{"compound": "ThCoC2", "space_group": "#38", "method": "r²SCAN", "unit-cell volume (Z = 2) [Å³]": 105.0}
{"compound": "K2MnV2O7", "space_group": "#113", "method": "r2SCAN+U", "unit cell volume (24 atoms) [Å³]": 409.4}
{"compound": "LaMg4Pd", "space_group": "#51", "method": "r²SCAN", "conventional cell volume [Å³]": 284.0, "number of formula units Z": 2}
{"compound": "TiAuIn", "space_group": "#63", "method": "r2SCAN+D3(BJ)+SOC", "conventional cell volume (Z = 4) [Å³]": 216.3, "volume per atom [Å³]": 18.02}
{"compound": "Sn3Se4S2", "space_group": "#2", "method": "SevenNet-0+D3(BJ) (machine-learned potential)", "volume of the unit cell (9 atoms) [Å³]": 217.2, "volume per atom [Å³]": 24.13}
{"compound": "AgGa4AlS8", "space_group": "#111", "method": "HSE06", "volume of the unit cell (14 atoms) [Å³]": 309.7}
{"compound": "NaSb", "space_group": "#14", "method": "r2SCAN+D3", "unit-cell volume (Z = 8) [Å³]": 460.3, "volume per atom [Å³]": 28.77}
{"compound": "Rb2AgBiBr6", "space_group": "#225", "method": "r²SCAN", "conventional cell volume (40 atoms) [Å³]": 1436}
{"compound": "Ca4Bi6O13", "space_group": "Amm2", "method": "HSE06", "cell volume V [Å³]": 753.0, "number of formula units Z": 2}
{"compound": "In10Sb3PAs6", "space_group": "P1", "method": "PET-MAD-S 1.6 (machine-learned potential)", "volume of the conventional unit cell [Å³]": 598.6, "number of formula units Z": 1, "volume per atom [Å³]": 29.93}
{"compound": "Na4SnO3", "space_group": "#9", "method": "PBEsol+D3(BJ)", "unit cell volume [Å³]": 509.9, "number of atoms in the cell": 32, "volume per atom [Å³]": 15.94}
{"compound": "Rb2BiOF5", "space_group": "#107", "method": "PBEsol", "cell volume V (18 atoms) [Å³]": 364.1}
{"compound": "Pd2Al", "space_group": "#62", "method": "PET-OMat-S (machine-learned potential)", "cell volume V [Å³]": 176.6, "number of atoms in the cell": 12}
{"compound": "YO2", "space_group": "#2", "method": "HSE06", "volume of the conventional unit cell (Z = 3) [Å³]": 120.6}
{"compound": "RbGd3O4F2", "space_group": "P-3m1", "method": "r2SCAN+rVV10", "unit cell volume [Å³]": 154.0, "number of formula units Z": 1}
{"compound": "Ni2CuAl", "space_group": "#69", "method": "r²SCAN", "cell volume (Z = 4) [Å³]": 180.0}
{"compound": "Y2BiSb", "space_group": "#166", "method": "r²SCAN", "unit cell volume (hexagonal axes) [Å³]": 368.9, "number of formula units Z": 3}
{"compound": "Lu2Os2Rh3B4", "space_group": "#69", "method": "r²SCAN", "unit cell volume [Å³]": 589.6, "number of atoms in the cell": 44, "volume per atom [Å³]": 13.40}
{"compound": "CaFe(CO3)2", "space_group": "#2", "method": "r2SCAN+U", "volume of the unit cell (Z = 1) [Å³]": 109.6}
{"compound": "LiFeP", "space_group": "P4/nmm", "method": "r2SCAN+rVV10", "unit cell volume [Å³]": 82.80, "number of atoms in the cell": 6}
{"compound": "Sc3Zr", "space_group": "P4/mmm", "method": "r2SCAN-L", "unit cell volume [Å³]": 96.50, "number of atoms in the cell": 4}
{"compound": "ordered Cd0.2Zn0.8Se", "space_group": "#82", "method": "r²SCAN", "unit cell volume [Å³]": 476.6, "number of atoms in the cell": 20, "volume per atom [Å³]": 23.83}
{"compound": "coloradoite (mercury telluride)", "method": "PBE+D3(BJ)", "unit cell volume (8 atoms) [Å³]": 280.3, "volume per atom [Å³]": 35.03}
{"compound": "FrFeF6", "space_group": "#148", "method": "LDA", "unit cell volume (hexagonal axes) [Å³]": 360.2, "number of formula units Z": 3}
{"compound": "SiO2 (silica)", "space_group": "#119", "method": "PET-OMat-S+D3(BJ) (machine-learned potential)", "unit cell volume (30 atoms) [Å³]": 636.8}
{"compound": "YAu2Sn", "space_group": "I4/mmm", "method": "AM05", "volume of the conventional unit cell (8 atoms) [Å³]": 166.2}
{"compound": "MgZnO2", "space_group": "P4/nmm", "method": "PBE", "cell volume [Å³]": 79.27, "number of atoms in the cell": 8}
{"compound": "Mo2CoS4", "space_group": "#12", "method": "PET-OMat-S (machine-learned potential)", "volume of the unit cell (Z = 2) [Å³]": 213.9}
{"compound": "PbSc3N2", "space_group": "P63/mmc", "method": "r²SCAN", "cell volume V (12 atoms) [Å³]": 184.2}
{"compound": "Ag2CoSnS4", "space_group": "#82", "method": "PBEsol", "unit-cell volume (Z = 2) [Å³]": 342.8}
{"compound": "Na4Sc3AlTe8", "space_group": "R-3m", "method": "r2SCAN+rVV10", "volume of the conventional unit cell (hexagonal axes, 48 atoms) [Å³]": 1348}
{"compound": "FeCoPt5", "space_group": "R3m", "method": "EAM (force field)", "unit cell volume (hexagonal axes, 21 atoms) [Å³]": 290.3}